Computed values

| formula | symmetry | method | temperature coefficient of resistivity at room temperature [% per K] | 77 K resistivity [micro-ohm cm] | electrical resistivity ρ at room temperature of a 8 nm wire oriented along the most favourable of the three axes [micro-ohm cm] | electronic mean free path λ at room temperature weighted by contribution to the current [nm] | transport relaxation time τtr (Drude model, 300 K) [fs] | κe (Wiedemann–Franz, 300 K) [W/(m·K)] |
|---|---|---|---|---|---|---|---|---|
| Al2Ag | P-3m1 | r²SCAN | 0.38 | 0.64 | 12 | 21 | 15 | 150 |